Simulation summary

## Au₄GaAl in P4/mmm
r2SCAN meta-GGA results
cell volume: 100.6 Å³
number of formula units Z: 1